DFT results

crystal & symmetry & system & theory & remark & result \\
\hline
Ba$_2$LuO$_3$(O$_2$) & #14 & - & HSE06 & - & calculated band gap 2.52 eV \\
Ba6As2PN & P21/c & - & r²SCAN+rVV10 & - & electron mass (along b) 0.28 m_e; electron mass (at 14° from a) 0.32 m_e; electron mass (at 14° from the normal to the ab plane) 0.44 m_e \\
BaTm2NiO5 & Pnma & - & r²SCAN+U & - & Curie Weiss temperature without 4f moments -7.2 K \\
ScZn2In & Amm2 & - & r2SCAN & - & width of hyperbolic range 0.00 eV; mean interband ε2 from 800 to 2500 nm 37 \\
Pd(NO$_3$)$_2$ & #14 & $\mathrm{Li_{i}}$ defect & r²SCAN+rVV10 with HSE06 band edges & further charges may be stable & zero phonon line (electron capture at charge +1) 1.84 eV; relaxation energy (electron capture at charge +1) 0.72 eV; emission peak if radiative (electron capture at charge +1) 1.12 eV; emission width at 300 K (electron capture at charge +1) 0.48 eV \\
Sr2LaAl2O7 & I4/mmm & - & r2SCAN & - & reflectance (450 nm) 6 %; reflectance (550 nm) 5 %; reflectance (633 nm) 3 %; reflectance (650 nm) 4 % \\
Ca$_3$VN$_3$ & #63 & $\mathrm{H_{i}}$ defect, in the growth that favours it most & r²SCAN with HSE06 band edges & - & formation energy with Fermi level in mid gap 0.79 eV \\
P63/mmc NiAs(10-11) on Immm Rb2PtS2(011) & - & - & r²SCAN+rVV10 & this method failed a lab check: work of separation & work of separation 0.83 J/m² \\
BaPbMnS$_3$ & #63 & - & r²SCAN+rVV10 & - & hole mass (along c) 0.36 m_e; hole mass (along a) 2.0 m_e; hole mass (along b) 2.6 m_e \\
P-62m TaN(10-10) on Pnna SnWO4(010) & - & - & r²SCAN+rVV10 & this method failed a lab check: work of separation & work of separation 2.65 J/m² \\
Nb$_3$Mo$_3$PtAl & #146 & $\mathrm{Hg_{Al}}$ defect, 1 in 4 & PBEsol & - & substitution energy 1.46 eV \\
Hf$_3$Te$_2$(001) [I4/mmm] on a V$_2$O$_5$(001) [P2$_1$/m] substrate & - & - & r²SCAN+rVV10 & this method failed a lab check: work of separation & work of separation 0.62 J/m² \\